Task: estimate the r2SCAN result for Hf2In3Zr [Cmmm].
Answer: interband part of Im ε(ω) at a photon energy of 0.5 eV 27, interband part of Im ε(ω) at a photon energy of 0.75 eV 19, interband part of Im ε(ω) at a photon energy of 1 eV 13, interband part of Im ε(ω) at a photon energy of 1.25 eV 15, interband part of Im ε(ω) at a photon energy of 1.5 eV 20 and interband part of Im ε(ω) at a photon energy of 2 eV 18

Task: estimate the r2SCAN result for Au2SnZr [I4/mmm].
Answer: interband part of Im ε(ω) at a photon energy of 0.5 eV 26, interband part of Im ε(ω) at a photon energy of 0.75 eV 27, interband part of Im ε(ω) at a photon energy of 1 eV 27, interband part of Im ε(ω) at a photon energy of 1.25 eV 28, interband part of Im ε(ω) at a photon energy of 1.5 eV 24 and interband part of Im ε(ω) at a photon energy of 2 eV 28

Task: estimate the r2SCAN result for Ti2AuSn [P4/mmm].
Answer: interband part of Im ε(ω) at a photon energy of 3 eV 13 and interband part of Im ε(ω) at a photon energy of 5 eV 16

Q: What does r2SCAN give for Ca2N4TaTi [P2/m]?
A: The interband part of Im ε(ω) at a photon energy of 3 eV is 7.8 and the interband part of Im ε(ω) at a photon energy of 5 eV is 5.0.

Q: What does r2SCAN give for Y2Au3Si2 [C2/m]?
A: The interband part of Im ε(ω) at a photon energy of 3 eV is 14 and the interband part of Im ε(ω) at a photon energy of 5 eV is 8.1.

Task: estimate the r2SCAN result for Ag2Ta2O7 [Fd-3m].
Answer: interband part of Im ε(ω) at a photon energy of 0.5 eV 2.9, interband part of Im ε(ω) at a photon energy of 0.75 eV 5.2, interband part of Im ε(ω) at a photon energy of 1 eV 10, interband part of Im ε(ω) at a photon energy of 1.25 eV 8.2, interband part of Im ε(ω) at a photon energy of 1.5 eV 6.9 and interband part of Im ε(ω) at a photon energy of 2 eV 1.4

Q: What does r2SCAN give for RhSe4Y5 [I4/mmm]?
A: The interband part of Im ε(ω) at a photon energy of 3 eV is 8.1 and the interband part of Im ε(ω) at a photon energy of 5 eV is 7.5.

Q: What does r2SCAN give for Sr2Au4ZnGe3 [P-4m2]?
A: The interband part of Im ε(ω) at a photon energy of 0.5 eV is 46, the interband part of Im ε(ω) at a photon energy of 0.75 eV is 38, the interband part of Im ε(ω) at a photon energy of 1 eV is 26, the interband part of Im ε(ω) at a photon energy of 1.25 eV is 20, the interband part of Im ε(ω) at a photon energy of 1.5 eV is 17 and the interband part of Im ε(ω) at a photon energy of 2 eV is 18.

Q: What does r2SCAN give for Mn3Zn [P4/mmm]?
A: The interband part of Im ε(ω) at a photon energy of 3 eV is 10 and the interband part of Im ε(ω) at a photon energy of 5 eV is 9.1.

Q: What does r2SCAN give for AgAl12Sc4 [Im-3m]?
A: The interband part of Im ε(ω) at a photon energy of 0.5 eV is 87, the interband part of Im ε(ω) at a photon energy of 0.75 eV is 48, the interband part of Im ε(ω) at a photon energy of 1 eV is 41, the interband part of Im ε(ω) at a photon energy of 1.25 eV is 34, the interband part of Im ε(ω) at a photon energy of 1.5 eV is 36 and the interband part of Im ε(ω) at a photon energy of 2 eV is 31.

Task: estimate the r2SCAN result for Ag5Al4Zn2 [C2/m].
Answer: interband part of Im ε(ω) at a photon energy of 3 eV 13 and interband part of Im ε(ω) at a photon energy of 5 eV 3.2

Task: estimate the r2SCAN result for AgMgSi2Sr [I-4m2].
Answer: interband part of Im ε(ω) at a photon energy of 0.5 eV 5.7, interband part of Im ε(ω) at a photon energy of 0.75 eV 7.3, interband part of Im ε(ω) at a photon energy of 1 eV 6.0, interband part of Im ε(ω) at a photon energy of 1.25 eV 6.8, interband part of Im ε(ω) at a photon energy of 1.5 eV 11 and interband part of Im ε(ω) at a photon energy of 2 eV 14

Q: What does r2SCAN give for Zr5BN4 [I4/m]?
A: The interband part of Im ε(ω) at a photon energy of 3 eV is 5.9 and the interband part of Im ε(ω) at a photon energy of 5 eV is 9.4.

Task: estimate the r2SCAN result for Cu2Ge2Sc [I4/mmm].
Answer: interband part of Im ε(ω) at a photon energy of 3 eV 11 and interband part of Im ε(ω) at a photon energy of 5 eV 9.2

Q: What does r2SCAN give for GePd2SiY [P4/nmm]?
A: The interband part of Im ε(ω) at a photon energy of 0.5 eV is 64, the interband part of Im ε(ω) at a photon energy of 0.75 eV is 34, the interband part of Im ε(ω) at a photon energy of 1 eV is 24, the interband part of Im ε(ω) at a photon energy of 1.25 eV is 23, the interband part of Im ε(ω) at a photon energy of 1.5 eV is 19 and the interband part of Im ε(ω) at a photon energy of 2 eV is 11.

Q: What does r2SCAN give for AuDySn [P6_3mc]?
A: The interband part of Im ε(ω) at a photon energy of 3 eV is 14 and the interband part of Im ε(ω) at a photon energy of 5 eV is 8.2.

Q: What does r2SCAN give for Mg2PtCu [I-4m2]?
A: The interband part of Im ε(ω) at a photon energy of 0.5 eV is 21, the interband part of Im ε(ω) at a photon energy of 0.75 eV is 23, the interband part of Im ε(ω) at a photon energy of 1 eV is 14, the interband part of Im ε(ω) at a photon energy of 1.25 eV is 10, the interband part of Im ε(ω) at a photon energy of 1.5 eV is 21 and the interband part of Im ε(ω) at a photon energy of 2 eV is 7.8.

Q: What does r2SCAN give for Mn3PtTi4 [Pmmm]?
A: The interband part of Im ε(ω) at a photon energy of 0.5 eV is 54, the interband part of Im ε(ω) at a photon energy of 0.75 eV is 40, the interband part of Im ε(ω) at a photon energy of 1 eV is 33, the interband part of Im ε(ω) at a photon energy of 1.25 eV is 35, the interband part of Im ε(ω) at a photon energy of 1.5 eV is 33 and the interband part of Im ε(ω) at a photon energy of 2 eV is 24.

Task: estimate the r2SCAN result for AsIn2Pt8 [P4/mmm].
Answer: interband part of Im ε(ω) at a photon energy of 3 eV 13 and interband part of Im ε(ω) at a photon energy of 5 eV 7.2

Task: estimate the r2SCAN result for C4Ta3Zr [I4/mmm].
Answer: interband part of Im ε(ω) at a photon energy of 3 eV 5.6 and interband part of Im ε(ω) at a photon energy of 5 eV 14

Q: What does r2SCAN give for Nb5Ni6Ta2 [R-3m]?
A: The interband part of Im ε(ω) at a photon energy of 0.5 eV is 136, the interband part of Im ε(ω) at a photon energy of 0.75 eV is 100, the interband part of Im ε(ω) at a photon energy of 1 eV is 59, the interband part of Im ε(ω) at a photon energy of 1.25 eV is 43, the interband part of Im ε(ω) at a photon energy of 1.5 eV is 35 and the interband part of Im ε(ω) at a photon energy of 2 eV is 24.

Q: What does r2SCAN give for GaPd6Se2 [I4mm]?
A: The interband part of Im ε(ω) at a photon energy of 3 eV is 8.1 and the interband part of Im ε(ω) at a photon energy of 5 eV is 4.8.

Task: estimate the r2SCAN result for Sr2Zn3Al [Cm].
Answer: interband part of Im ε(ω) at a photon energy of 3 eV 9.3 and interband part of Im ε(ω) at a photon energy of 5 eV 3.8

Q: What does r2SCAN give for Ta7Nb2 [P-3m1]?
A: The interband part of Im ε(ω) at a photon energy of 3 eV is 16 and the interband part of Im ε(ω) at a photon energy of 5 eV is 17.